Simulation summary

crystal & space group & functional & result \\
\hline
tetragonal Ga4GeSb2Se & I-4 & r2SCAN+rVV10 & cell volume V 414.1 Å³; number of formula units Z 2 \\
B1 AmP & - & rVV10 & cell volume V (Z = 4) 193.6 Å³ \\